DFT results

| Crystal | Space group | Functional | Shear modulus [GPa] | Young's modulus [GPa] |
|---|---|---|---|---|
| VWB | Pnma | r²SCAN | 201.2 | 495 |